Computed values

With r²SCAN+rVV10+SOC, we obtain for a sheet of PbAt2 (two layers, parallel, At over a deeper At) an interlayer binding energy of the bilayer of 0.220 J m-2.